Calculated properties

CoInSn2 (Cmmm) by r2SCAN meta-GGA => crystallographic density Dx 7.92 g/cm3, cohesive energy 3.36 eV per atom, DOS at EF 0.385 per eV per atom
Mn4Co2Bi (Cmcm) by r2SCAN meta-GGA => crystallographic density Dx 7.84 g/cm3, signed distance to the hull of all other phases (positive above) 131 meV atom⁻¹, cohesive energy 3.59 eV per atom, DOS at EF 0.40 per eV per atom
BaCaPd4Zn4 (Cmmm) by DFT (PBEsol) => crystallographic density Dx 7.397 g/cm3, average nearest-neighbor distance ⟨dNN⟩ 2.674 Å, lattice parameter a 5.928 Å, lattice parameter b 11.05 Å, lattice parameter c 5.924 Å, average nearest-neighbor distance around Ca (CN = 16) 3.352 Å
Hf3SnO8 (I-42m) by HSE06 hybrid DFT => crystallographic density Dx 9.678 g/cm3, average nearest-neighbor distance ⟨dNN⟩ 2.027 Å, lattice parameter a 5.064 Å, lattice parameter c 10.47 Å, average Sn-site bond length (4 nearest neighbors) 1.968 Å
Cu4HfTe4 (P-43m) by r2SCAN meta-GGA => crystallographic density Dx 7.02 g/cm3, signed distance to the hull of all other phases (positive above) 57 meV atom⁻¹, cohesive energy 3.79 eV per atom
CrAsO4 (Pnma) by r2SCAN+U => crystallographic density Dx 4.70 g/cm3, signed distance to the hull of all other phases (positive above) 19 meV atom⁻¹
La4Ni3Bi8 (P-4m2) by r2SCAN+rVV10 => crystallographic density Dx 9.69 g/cm3
Hg7Cd8IrSe8S8 (P1) by r2SCAN+rVV10 => crystallographic density Dx 6.60 g/cm3, signed distance to the hull of all other phases (positive above) 116 meV atom⁻¹, cohesive energy 2.59 eV per atom, DOS at EF 0.02 per eV per atom
Ta14Ni35Pd6Cu (Pm) by r2SCAN meta-GGA => crystallographic density Dx 12.50 g/cm3, signed distance to the hull of all other phases (positive above) 38 meV atom⁻¹, cohesive energy 5.72 eV per atom, DOS at EF 0.35 per eV per atom
amorphous Ge20Te49Se31 by r2SCAN+rVV10 (remark: a learned potential made the glass) => dens. 5.022 g/cm3, E 17.963 GPa, average CN 2.483, average bond length d_avg 2.574 Å, formation energy -0.032 eV per atom
Ba2CaScTi2O9 (P-3m1) by r2SCAN meta-GGA => crystallographic density Dx 5.141 g/cm3, average nearest-neighbor distance ⟨dNN⟩ 2.128 Å, lattice parameter a 5.666 Å, lattice parameter c 6.963 Å, average nearest-neighbor distance around Ba (CN = 12) 2.855 Å, average nearest-neighbor distance around Ca (CN = 12) 2.802 Å
a-Te-As (44 at.% As, balance Te) by r2SCAN+rVV10 (remark: a learned potential made the glass) => dens. 5.412 g/cm3, E 19.683 GPa, average CN 2.497, average bond length d_avg 2.649 Å, formation energy 0.118 eV per atom
YRu3B2 (P6/mmm) by r2SCAN meta-GGA => crystallographic density Dx 8.76 g/cm3, signed distance to the hull of all other phases (positive above) 9 meV atom⁻¹, cohesive energy 6.40 eV per atom, DOS at EF 0.60 per eV per atom
Rb2NaTa3O9 (P-3m1) by DFT (PBEsol) => crystallographic density Dx 7.605 g/cm3, average nearest-neighbor distance ⟨dNN⟩ 2.164 Å, lattice parameter a 5.663 Å, lattice parameter c 6.924 Å, average Rb-site bond length (12 nearest neighbors) 2.837 Å
Co-B-Ti metallic glass (20 at.% B and 19 at.% Ti, balance Co) by r2SCAN meta-GGA (remark: a learned potential made the glass) => mass density ρm 7.39 g/cm3
Rb12Ba6O (R-3) by r2SCAN meta-GGA => crystallographic density Dx 2.02 g/cm3, signed distance to the hull of all other phases (positive above) 137 meV atom⁻¹, cohesive energy 1.42 eV per atom, DOS at EF 0.80 per eV per atom
Ti2Co5BeB2 (P4/mbm) by r2SCAN meta-GGA => crystallographic density Dx 7.08 g/cm3, signed distance to the hull of all other phases (positive above) 7 meV atom⁻¹, cohesive energy 5.38 eV per atom, DOS at EF 0.33 per eV per atom
CoMnO3(OH) (Pmn21) by r2SCAN meta-GGA => crystallographic density Dx 5.41 g/cm3, signed distance to the hull of all other phases (positive above) 19 meV atom⁻¹, cohesive energy 4.65 eV per atom
SrP2Se6 (I4/mcm) by r2SCAN meta-GGA => crystallographic density Dx 4.22 g/cm3, signed distance to the hull of all other phases (positive above) 38 meV atom⁻¹, cohesive energy 3.26 eV per atom
BaAu2GeTe4 (I222) by r2SCAN+rVV10 => crystallographic density Dx 7.05 g/cm3
Zn3InSi (P-1) by r2SCAN meta-GGA => crystallographic density Dx 5.98 g/cm3, signed distance to the hull of all other phases (positive above) 53 meV atom⁻¹, cohesive energy 2.25 eV per atom, DOS at EF 0.15 per eV per atom
TlBiTeSe (R-3m) by r2SCAN+rVV10 => crystallographic density Dx 8.04 g/cm3, signed distance to the hull of all other phases (positive above) 7 meV atom⁻¹, cohesive energy 2.94 eV per atom
Hf3CN (Fddd) by r2SCAN meta-GGA => crystallographic density Dx 12.98 g/cm3, signed distance to the hull of all other phases (positive above) 0 meV atom⁻¹, cohesive energy 7.63 eV per atom, DOS at EF 0.27 per eV per atom
Zn2Ti3O8 (P63mc) by r2SCAN meta-GGA => crystallographic density Dx 4.72 g/cm3, signed distance to the hull of all other phases (positive above) 42 meV atom⁻¹, cohesive energy 5.84 eV per atom; vs measured: ZnTi1.5O4 (alloy, spinel, Fd-3m): density 4.52 g/cm³ (X-ray density)